Compound; Space group; Functional; Result
CsSeO4; I41/amd, tetragonal; DFT (PBEsol); conventional cell volume (Z = 4) 476.5 Å³
lithium uranium nitride Li12UN6; R-3, rhombohedral; DFT (r2SCAN); "conventional cell volume (hexagonal axes) 601.9 Å³; number of formula units Z 3"
Y2RhNi; P4/mmm; MS-PBEl; conventional cell volume (4 atoms) 79.04 Å³
Ca3Fe2O5Cl2; I4/mmm; DFT (r2SCAN); "unit cell volume 344.6 Å³; number of formula units Z 2"
La-Ag-Zn compound LaAg2Zn2; Fmmm, orthorhombic; hybrid DFT (HSE06); "volume of the unit cell 428.0 Å³; number of formula units Z 4; volume per atom 21.40 Å³"
zinc telluride; F-43m, cubic; rVV10; unit cell volume (8 atoms) 239.0 Å³
D022 niobium trialuminide; -; optB88-vdW; "unit cell volume 128.2 Å³; number of atoms in the cell 8; volume per atom 16.02 Å³"
CsCl-type AgMg; -; DFT (PBEsol); "volume of the unit cell (2 atoms) 35.40 Å³; volume per atom 17.70 Å³"
B19 IrW; Pmma, orthorhombic; PET-OMAD-S (machine-learned potential); "unit cell volume 58.89 Å³; number of atoms in the cell 4"
MnAl6Sn2; P-62m; DFT (LDA); "unit cell volume 158.0 Å³; number of atoms in the cell 9"
Ti-Zn compound TiZn3; P4/mmm, tetragonal; hybrid DFT (HSE06); volume of the conventional unit cell (Z = 1) 60.16 Å³
radium strontium tantalum oxide RaSrTa2O7; Immm, orthorhombic; hybrid DFT (HSE06); "unit cell volume (Z = 4) 650.8 Å³; volume per atom 14.79 Å³"